{"formula": "In4P3As", "sg": "P3m1", "xc": "r2SCAN+D3(BJ)", "mean electron effective mass [m_e]": 0.06}
{"formula": "Ba4LaBi3O12", "sg": "Im-3m", "xc": "DFT-r2SCAN", "mean Bader charge (Ba) [e]": 1.62, "mean Bader charge (La) [e]": 2.08, "mean Bader charge (Bi) [e]": 2.32, "mean Bader charge (O) [e]": -1.29}
{"formula": "(010) Cu2MgSiS4 surface", "sg": "Pmn2_1", "case": "top layer 2 S, then 2 Cu, from the bulk band edges", "xc": "DFT-HSE06", "surface ionization energy [eV]": 5.95}
{"formula": "CaPd2Au10", "sg": "Fmmm", "xc": "DFT-r2SCAN", "states at Fermi level with spin-orbit coupling [per eV per atom]": 0.30}
{"formula": "Na4SnO3", "sg": "Cc", "xc": "DFT-r2SCAN", "elastic constant (C11) [GPa]": 77.8, "elastic constant (C12) [GPa]": 25.1, "elastic constant (C13) [GPa]": 24.8, "elastic constant (C22) [GPa]": 51.5, "elastic constant (C23) [GPa]": 26.0, "elastic constant (C33) [GPa]": 83.2}
{"formula": "GaCrSe3", "sg": "Pnma", "case": "calculated at 600 K", "xc": "DFT-r2SCAN", "cubic forces at classical thermal displacements percent of harmonic": 24, "four phonon percent of heat carrying phonons scattering": 10, "tunnelling percent of conductivity": 3}
{"formula": "C5H4MnN2O5", "sg": "P2_1", "xc": "r2SCAN+rVV10", "mean electron effective mass [m_e]": 7.30}
{"formula": "Ga7BN8", "sg": "Cm", "case": "Ga vacancy, site 4b at 0.34 0.24 0.17", "xc": "r2SCAN with HSE06 band edges", "remark": "further charges may be stable", "transition level above valence band (+2/+1) [eV]": 0.82, "transition level below conduction band (+2/+1) [eV]": 2.57, "transition level above valence band (+1/0) [eV]": 1.57, "transition level below conduction band (+1/0) [eV]": 1.83, "transition level above valence band (-2/-3) [eV]": 2.37, "transition level below conduction band (-2/-3) [eV]": 1.03}
{"formula": "MgCdSe2", "sg": "Pna2_1", "xc": "DFT-HSE06", "computed least direct gap [eV]": 2.64}
{"formula": "CS2", "sg": "Cmce", "xc": "mTASK", "computed smallest direct gap [eV]": 4.103}
{"formula": "Ba3P4O13", "sg": "P-1", "xc": "DFT-r2SCAN", "vibrational free energy (50 K) [meV/atom]": 86, "vibrational free energy (100 K) [meV/atom]": 84, "vibrational free energy (200 K) [meV/atom]": 73, "vibrational free energy (298 K) [meV/atom]": 55, "vibrational free energy (600 K) [meV/atom]": -32, "vibrational free energy (1000 K) [meV/atom]": -199}
{"formula": "Ti2VPdN", "sg": "P4/mmm", "xc": "DFT-r2SCAN", "field gradient Vzz (Ti) [×10²¹ V/m²]": -7.43, "field gradient's asymmetry (Ti)": 0.11, "quadrupole coupling size (Ti) [MHz]": 44.3, "highest NQR line (Ti) [MHz]": 9.49, "field gradient Vzz (V) [×10²¹ V/m²]": -8.58, "field gradient's asymmetry (V)": 0.00}
{"formula": "Ba2SrCaTe4", "sg": "P2/m", "case": "calculated at 300 K", "xc": "r2SCAN+rVV10", "lattice thermal conductivity within one 100 nm grain (a) [W/(m K)]": 2.8, "lattice thermal conductivity within one 100 nm grain (b) [W/(m K)]": 3.1, "lattice thermal conductivity within one 100 nm grain (c) [W/(m K)]": 3.0}
{"formula": "Hf6RhTe2", "sg": "P-62m", "xc": "DFT-r2SCAN", "interband ε2 (3 eV)": 16, "interband ε2 (5 eV)": 9.5}
{"formula": "B-Ta2O5", "case": "molybdenum substitutional on tantalum", "xc": "r2SCAN with HSE06 band edges", "emission width at 300 K (hole capture at charge 0) [eV]": 0.68}
{"formula": "Y2AuAl2", "sg": "C2/m", "xc": "DFT-r2SCAN", "width of hyperbolic range [eV]": 0.00, "mean interband ε2 from 800 to 2500 nm": 37}